Calculated properties

When LaNb2Al4 (I4/mmm) is calculated with optB88-vdW, the cell volume V (Z = 2) is 274.4 Å³ and the volume per atom is 19.60 Å³.
When CsNaMoCl6 (P312) is calculated with r2SCAN meta-GGA, the volume of the unit cell (Z = 1) is 308.0 Å³ and the volume per atom is 34.22 Å³.
We ran MACE-MPA-0 (machine-learned potential) on CuIrTi2 (P4/mmm, tetragonal) and found that its unit cell volume is 58.88 Å³ and its number of formula units Z is 1.
When CuSCN (P63mc) is calculated with r2SCAN meta-GGA, the volume of the unit cell (8 atoms) is 135.7 Å³.
We ran DFT (PBEsol) on CoPd3 (P4/mmm, tetragonal) and found that its unit-cell volume (4 atoms) is 54.62 Å³.
We ran PET-OMAD-S (machine-learned potential) on vacancy-ordered double perovskite rubidium hexachlorotitanate and found that its unit cell volume is 971.6 Å³ and its number of atoms in the cell is 36.
When alpha-tungsten semicarbide (P-3m1, trigonal) is calculated with BEEF-vdW, the volume of the unit cell is 38.00 Å³ and the number of atoms in the cell is 3.
When ordered Hf0.5Zr0.5N (C2/m, monoclinic) is calculated with SevenNet-0 (machine-learned potential), the conventional cell volume is 191.8 Å³, the number of atoms in the cell is 16 and the volume per atom is 11.99 Å³.
We ran r2SCAN meta-GGA on Al6Co3NiTi2 (I4mm, tetragonal) and found that its conventional cell volume is 309.8 Å³ and its number of atoms in the cell is 24.
When Pb2SeTe4Zn3 (I4mm, tetragonal) is calculated with r2SCAN meta-GGA, the unit cell volume is 563.9 Å³ and the number of formula units Z is 2.
We ran r2SCAN meta-GGA on hemusite (Cu6MoS8Sn) and found that its cell volume is 1257 Å³ and its number of formula units Z is 4.
When Br3CsCu2 (Cmcm, orthorhombic) is calculated with DFT (PBEsol), the volume of the unit cell (Z = 4) is 694.2 Å³.
We ran r2SCAN meta-GGA on B3BeO13P3 (P1, triclinic) and found that its volume of the conventional unit cell is 216.4 Å³ and its number of formula units Z is 1.
We ran r2SCAN meta-GGA on InGa3Al2As6 (P3m1) and found that its unit cell volume (Z = 1) is 284.4 Å³.
We ran r2SCAN meta-GGA on TcO(SeO3)·H2O (P2_1, monoclinic) and found that its unit-cell volume is 207.9 Å³ and its number of formula units Z is 2.
We ran DFT (PBEsol) on AsIn4NP2 (Pmm2, orthorhombic) and found that its unit cell volume (8 atoms) is 185.2 Å³ and its volume per atom is 23.15 Å³.